V₄AgGaC₂(11-20) surface in #187, 5.8 Å film | PBEsol | γ_surf 2.90 J/m^2
C₁₅H₁₂N₂O₂ in #4 | r2SCAN+rVV10 | ΔEf -0.10 eV/atom
Si₃Ge₂Sn in #119 | SevenNet-0 (machine-learned potential) | Hill shear modulus 22.56 GPa | VRH Young's modulus 60.32 GPa | elastic stiffness c11 95.31 GPa | elastic stiffness c12 40.24 GPa | elastic stiffness c13 47.27 GPa | elastic stiffness c33 95.83 GPa
K2MnCl4Br2 in I4/mmm, -1.2% uniaxial strain along [001] | PBEsol+DMFT | largest long-lived d-shell local moment in the paramagnetic state 3.255 μ_B | largest equal-time local magnetic moment of any d shell 3.468 μ_B